Simulation summary

Crystal, Space group, System, Theory, Result
Ba2MgSe3, Pnma, -, HSE06, calculated energy gap 2.9 eV
V₂Se₃, "P2₁/m, monoclinic", -, r2SCAN, G 41.6 GPa; modulus of elasticity in tension 102 GPa; Poisson's ratio (μ) 0.23; crystal density 5.62 g cm⁻³; bulk modulus 62.0 GPa; universal anisotropy 0.23
filled skutterudite Fe₄CaSb₁₂, -, -, BLYP, E_form 0.0 eV atom⁻¹
monoclinic HfO2, P21/c, Mg on Hf's site next to Sc on Hf's site, r2SCAN, "binding energy Eb (Mg_{Hf}× + Sc_{Hf}′ ⇌ (Mg_{Hf}-Sc_{Hf})′, isolated defects minus complex) 0.28 eV; binding energy Eb (Mg_{Hf}′′ + Sc_{Hf}′ ⇌ (Mg_{Hf}-Sc_{Hf})′′′, isolated defects minus complex) -0.35 eV"
Ag₂PtY₅, "Pbam, orthorhombic", -, r2SCAN, Y 4d partial density of states at the Fermi level per eV per Y atom 1.11; Pt 5d partial density of states at the Fermi level per eV per Pt atom 0.11; Ag 4d partial density of states at the Fermi level per eV per Ag atom 0.071
ZnLaSbO, "R3̄m, rhombohedral", -, r²SCAN shifted to the HSE06 gap, refractive index n (λ → ∞) 3.14; ion-clamped dielectric constant 9.83; refractive index at a wavelength of 589 nm 3.80; optical anisotropy Δn in the long-wavelength limit 0.104; birefringence at 589 nm 0.198; lowest photon energy with direct absorption coefficient α_dir ≥ 1 μm⁻¹ 1.47 eV
IrRb₄O₄, "C2/m, monoclinic", -, LDA, magnetic moment 0.3 μB per atom
Sn₂HgMgAs₄, "I4̄, tetragonal", "Al-on-Sn substitution (Al_{Sn}), site 2b at 0 0 0.5", r²SCAN+rVV10 with HSE06 band edges, trap level Et − Ev (0/−) 0.01 eV; trap depth Ec − Et (0/−) 0.44 eV
PtCo₃, "Pmmn, orthorhombic", -, r²SCAN+SOC, m_orb(Pt) for M ∥ c 0.083 Bohr magnetons
4H-SiC, "P6₃mc, hexagonal", Cl-on-C substitution paired with a vanadium-on-Si substitution, HSE06, "binding energy Eb (Cl_{C}••• + V_{Si}× ⇌ (Cl_{C}-V_{Si})•••, isolated defects minus complex) 1.12 eV; binding energy Eb (Cl_{C}•• + V_{Si}× ⇌ (Cl_{C}-V_{Si})••, isolated defects minus complex) 2.31 eV; binding energy Eb (Cl_{C}•• + V_{Si}′ ⇌ (Cl_{C}-V_{Si})•, isolated defects minus complex) 2.05 eV; binding energy Eb (Cl_{C}• + V_{Si}′ ⇌ (Cl_{C}-V_{Si})×, isolated defects minus complex) 1.57 eV; binding energy Eb (Cl_{C}× + V_{Si}′ ⇌ (Cl_{C}-V_{Si})′, isolated defects minus complex) 1.29 eV"
Au₂RhMn, "P4/mmm, tetragonal", -, r2SCAN, magnetic moment 0.0 μB per atom
SbI4, P-43m, -, r²SCAN+rVV10, a-axis plasma frequency 2.44 eV; plasma frequency along the b axis 2.44 eV; Drude plasma frequency for E ∥ c 2.44 eV; largest principal plasma frequency 2.44 eV
Rh₁₂Ti₃Sc, "P4/mmm, tetragonal", -, r2SCAN, G 123 GPa; modulus of elasticity in tension 315 GPa; Poisson's ratio (μ) 0.28; crystal density 10.4 g cm⁻³; bulk modulus 238 GPa; universal anisotropy 0.58
HgSrCl₆, "P1̄, triclinic", -, r²SCAN+rVV10, electron effective mass in a direction tilted 11 degrees from the c axis 5.5 m_e; conduction-band effective mass at 8° from [110] 7.7 m_e; conduction-band effective mass at 25° from [11̄0] 30 m_e
BeSrAsH, "P3m1, trigonal", -, r2SCAN, nearest-neighbour bond length d(Be–H) 1.46 Å; nearest-neighbour bond length d(Be–As) 2.36 Å; nearest-neighbour bond length d(Sr–H) 2.38 Å
Ca2Ru2Si2B, C2/m, -, r2SCAN, bulk modulus 91 GPa
PdBi2 on diamond(111), -, -, r2SCAN, energy per unit interface area 4.06 J/m^2
CsMoO₆I, "Pna2₁, orthorhombic", -, HSE06, ion-clamped dielectric constant 3.57; refraction index 1.89; birefringence Δn 0.068; below-gap reflectance 0.095; electronic polarizability αe 17.1 Å³ per formula unit
TcLi₄O₄, "P1̄, triclinic", -, r2SCAN, calculated minimum direct band gap 1.84 eV
Cu₃O₆P, "Cmc2₁, orthorhombic", -, r2SCAN, maximum spin moment within an atomic sphere 0.67 Bohr magnetons; energy of the most stable non-altermagnetic spin configuration with respect to the most stable altermagnetic one -4.2 meV per magnetic atom
Ga₂V₂Ta, "P4/mbm, tetragonal", -, r2SCAN, magnetic moment 0.0 μB per atom
Al₅NAs₄, "Cm, monoclinic", "(010)-oriented surface, 3.8 Å film", HISS, calculated energy gap 3.1 eV
WNbGaS₅, "P1, triclinic", -, r²SCAN+rVV10, crystal density 5.40 g cm⁻³; E_hull (compound itself excluded from the hull) 38 meV per atom; crystal binding energy relative to isolated atoms 5.18 eV atom⁻¹
AlAs(110)/Bi₂O₂Se(103) interface, -, -, r²SCAN+rVV10 with HSE06 band edges, valence band offset of AlAs with respect to Bi₂O₂Se 0.63 eV